Calculations on TiSnO4 (space group Cmmm, no. 65) with r2SCAN meta-GGA yield a conventional cell volume (12 atoms) of 135.0 Å³.

Calculations on CaIn2O4 (space group Fd-3m) with r2SCAN meta-GGA yield a conventional cell volume of 798.6 Å³, a number of atoms in the cell of 56 and a volume per atom of 14.26 Å³.